Computed values

compound	symmetry	functional	remark	result
monoclinic calcium lead bromide (Ca₂PbBr₆)	C2/m, #12	rVV10	-	conventional cell volume (Z = 2) 603.5 Å³
trigonal copper indium gallium oxide (Cu₄In₃GaO₈)	P3̄m1, #164	r²SCAN	-	cell volume V (16 atoms) 207.7 Å³; volume per atom 12.98 Å³
Y5PS4	I4/m	r²SCAN+rVV10	-	unit-cell volume (Z = 2) 425.4 Å³; volume per atom 21.27 Å³
IrSi2	I4/mcm	r²SCAN+rVV10	-	unit cell volume 170.6 Å³; number of atoms in the cell 12
tetragonal Ti-Pt-Cu compound TiPtCu	I4mm, #107	r²SCAN	-	volume of the unit cell 86.22 Å³; number of atoms in the cell 6
monoclinic CsV₃O(PO₄)(P₂O₇)₂	Cm, #8	r²SCAN+U	-	cell volume V 787.9 Å³; number of atoms in the cell 56; volume per atom 14.07 Å³
orthorhombic hafnium tantalum platinum silicide (HfTaPt₂Si₂)	Pmn2₁, #31	r²SCAN+SOC	-	unit cell volume (Z = 2) 185.3 Å³
NiAl	P213	r²SCAN	-	unit cell volume (Z = 4) 95.78 Å³; volume per atom 11.97 Å³
triclinic gadolinium copper titanium oxide (Gd₇Cu₁₆TiO₃₂)	P1, #1	r²SCAN+U	-	unit cell volume 612.6 Å³; number of atoms in the cell 56; volume per atom 10.94 Å³
La3TiO6	P-62m	GGA-PBEsol	-	conventional cell volume 198.0 Å³; number of atoms in the cell 10
trigonal Cs-Ba-Sn compound CsBa₂Sn₆	P3̄m1, #164	GGA-PBE	-	cell volume 348.6 Å³; number of atoms in the cell 9; volume per atom 38.73 Å³
trigonal hafnium palladium phosphide (HfPd₂P₂)	P3̄m1, #164	GGA-PBEsol	-	cell volume V (Z = 1) 79.92 Å³; volume per atom 15.98 Å³
orthorhombic Ni-Pt-Pb compound NiPtPb₃	Pnma, #62	GGA-PBEsol	-	cell volume (20 atoms) 446.2 Å³
tetragonal Nb-Au compound Nb₃Au₂	I4/mmm, #139	GGA-PBE	-	volume of the conventional unit cell (Z = 2) 179.3 Å³
orthorhombic Co-Al compound CoAl₄	Cmmm, #65	r²SCAN	-	cell volume V (10 atoms) 149.3 Å³
tetragonal Sn₂SeS	P4/mmm, #123	GGA-PBEsol	-	cell volume (4 atoms) 100.0 Å³
rhombohedral Zn₂AsBr	R3m, #160	PET-OMAD-S (machine-learned potential)	-	cell volume (hexagonal axes) 298.7 Å³; number of atoms in the cell 12
rhombohedral V-Co-Al compound VCo₅Al₂	R3̄m, #166	GGA-PBEsol	doubtful	cell volume (hexagonal axes, 24 atoms) 268.5 Å³; volume per atom 11.19 Å³
hexagonal cadmium selenide (CdSe)	P6₃/mmc, #194	GGA-PBEsol	-	volume of the unit cell 91.04 Å³; number of atoms in the cell 4
Nb2WSi3C6	P3m1	optB86b-vdW	-	volume of the conventional unit cell (12 atoms) 145.3 Å³; volume per atom 12.11 Å³
tetragonal strontium bismuth tantalum oxide (Sr₂BiTaO₆)	P4/mmm, #123	GGA-PBEsol	-	cell volume V (10 atoms) 151.0 Å³; volume per atom 15.10 Å³
cubic Li-Rh-Pd-Zn compound LiRhPdZn	F4̄3m, #216	r²SCAN	-	cell volume 209.4 Å³; number of formula units Z 4
tetragonal Cd₃Hg₂SeTe₄	I4̄m2, #119	PET-OMat-S+D3(BJ) (machine-learned potential)	-	unit cell volume 674.7 Å³; number of atoms in the cell 20
triclinic AgSeO₄	P1̄, #2	r²SCAN	-	cell volume 184.4 Å³; number of formula units Z 2